First-principles data

Cd4SeTeS2 (Amm2) by r2SCAN meta-GGA → average distance d$_{avg}$ from S to the 4 nearest atoms 2.579 angstrom